Calculated properties

MoPbCl6 (space group C2/c) by r2SCAN+U+rVV10 → volume per atom 26 Å3/atom
ZrHf3CN3 (space group Pm-3m) by r²SCAN (remark: metallic, and in good metals electrons carry most of the heat) → Pugh's ductility index (B/G) 1.46, longitudinal acoustic velocity 6.60 km/s, sound velocity v_T (shear mode) 3.95 km/s, average speed of sound 4.37 km/s, characteristic Debye temperature Θ 570 K, minimum lattice contribution to the thermal conductivity 1.5 W/mK
Ba2STe (space group P4/mmm) by r²SCAN → volume per atom 39 Å3/atom
W2Ti3O12 (space group Pbcn) by r2SCAN shifted to the HSE06 gap → n (E ∥ a, λ = 589 nm) 2.13, refractive index for 589 nm light polarised parallel to the b-axis 2.15, n (E ∥ c, λ = 589 nm) 2.15